DFT results

| Crystal | Space group | Method | Result |
|---|---|---|---|
| monoclinic BiAg₂CsS₃ | P2₁/c, monoclinic | r2SCAN shifted to the HSE06 gap with spin–orbit coupling | refractive index at 589 nm (nearly perpendicular to the bc plane) 3.20; refractive index at 589 nm (along b) 3.36; refractive index at 589 nm (at 7° from c) 3.64 |
| Rb3KO2 | C2/m | HSE06 | calculated band gap 2.9 eV |